* FeCrO2F2 [Pmm2]: r2SCAN+U+rVV10 bulk modulus 81 GPa
* Ni3GeO6 [R-3]: r2SCAN+U shear modulus 107 GPa, Young's modulus 275 GPa
* Ti2GaC (0001)/AlN (0001)A stack: r2SCAN+rVV10 shortest distance across 1.96 Å, interface dipole -0.65 eV
* largely disordered Sr3Nb/a-HfO2: r2SCAN meta-GGA (remark: a learned potential made the glass; this method failed its lab check) effective work function 3.412 eV